Compound  Space group  Case  Theory  Remark  Result
ReO2  #205  -  DFT (PBE)  -  maximum atomic magnetic moment μ_max 0.98 Bohr magnetons; μ_0M_s 0.00 T; magnitude of the spin polarization at the Fermi level 0.0 %; energetic preference for ferromagnetism over the lowest-lying alternative ordering -53 meV per magnetic atom
cubic AlP  -  -1.2% biaxial strain in the (001) plane  PET-MAD-S 1.6 (machine-learned potential)  -  volume 20 Å3/atom
YAgSeTe  #160  on the lattice of LaAgSeTe  RPBE  -  calculated lowest direct bandgap 1.677 eV
cubic perovskite CsGeBr3  -  -  DFT (PBEsol)  -  volume 33 Å3/atom
Ba2SeO  P4/mmm  -  SCAN  doubtful: it includes the strain energy of another functional's geometry  energy relative to the composition-weighted average of BaO and BaSe in their Fm-3m forms 332 meV per atom
Cs4FeSbCl12  #123  -  r²SCAN+U+rVV10  -  maximum atomic magnetic moment μ_max 4.08 Bohr magnetons; μ_0M_s 0.00 T; energetic preference for ferromagnetism over the lowest-lying alternative ordering -4 meV per magnetic atom
LiBi3O6  #146  -  r²SCAN+D4  -  volume 14 Å3/atom
Li3La  #221  -  DFT (PBEsol)  -  volume 26 Å3/atom
MgSiF6  R-3  -  r²SCAN, of the electrons alone, at long wavelengths  -  n 1.375; n_max − n_min 0.001
RbAl2F7  P4/mmm  -  hybrid DFT (HSE06)  -  volume 13 Å3/atom
AlCrVO7  #14  element: Li  the filling of voids (a learned potential's choice of filling)  -  number of Li atoms inserted per formula unit 1
NiRu  R-3m  on the lattice of NiCu  optB88-vdW  -  magnetic moment per atom 0.0 μ_B/atom